Q: What does SevenNet-l3i5 (machine-learned potential) give for Rh2Co3Ni (space group C2/m)?
A: The lowest zone-centre optic mode frequency (negative when imaginary) is 97.46 cm^-1.

Q: What does DFT-r2SCAN give for PbSn2S3 (space group P-3m1)?
A: The lowest zone-centre optic mode frequency (negative when imaginary) is -63.62 cm^-1.

Q: What does CHGNet 0.3.0 (machine-learned potential) give for GaAsSiO (space group P4/nmm) (with the lattice vectors of CrAsSiO) (remark: doubtful: it relaxed to a cell whose proportions differ from the given one's by over 8%)?
A: The lowest zone-centre optic mode frequency (negative when imaginary) is 25.46 cm^-1.

Q: What does HSE06+D3(BJ) give for C32H26P2O4 (space group P-1)?
A: The lowest zone-centre optic mode frequency (negative when imaginary) is 38.51 cm^-1.

Q: What does DFT-r2SCAN give for NaCaAt3 (space group P63/mmc) (at 2 GPa)?
A: The lowest zone-centre optic mode frequency (negative when imaginary) is -73.56 cm^-1, the mean electronic dielectric constant ε_∞ is 4.016, the direction-averaged n(0) is 2.004 and the double refraction (n_e − n_o) is -0.046.

Q: What does DFT-HSE06 give for MgAu4Sn (space group F-43m)?
A: The lowest zone-centre optic mode frequency (negative when imaginary) is -55.96 cm^-1.

Q: What does DFT-HSE06 give for L10 MnAl (-0.8% biaxial strain parallel to (110)) (remark: doubtful)?
A: The lowest zone-centre optic mode frequency (negative when imaginary) is 252.4 cm^-1.

Q: What does HSE06+D3(BJ) give for CdF2 (space group P3m1)?
A: The lowest zone-centre optic mode frequency (negative when imaginary) is 38.31 cm^-1.